Computed values

Ge2PdRu3Si2 (Pm) | DFT (PBE) | cell volume V 117.2 Å³ | number of atoms in the cell 8 | volume per atom 14.65 Å³
Pb3SnTe4 (Cmmm) | SCAN | volume of the conventional unit cell 539.8 Å³ | number of formula units Z 2
HfPRh (P21/m) | DFT (r2SCAN) | conventional cell volume 269.6 Å³ | number of atoms in the cell 18
FeLi3O5Pt (P21/m) | r2SCAN+U | cell volume V 187.0 Å³ | number of formula units Z 2
Ra3Au (Immm) | DFT (r2SCAN) | unit cell volume (Z = 2) 479.7 Å³
HfCo2Bi (P3) | r2SCAN+rVV10 | unit cell volume (32 atoms) 554.2 Å³
As2Ga5N3 (C2) | SevenNet-0 (machine-learned potential) | unit cell volume 326.3 Å³ | number of atoms in the cell 20 | volume per atom 16.32 Å³
O2SScY (P4mm) | DFT (r2SCAN) | unit cell volume 85.48 Å³ | number of formula units Z 1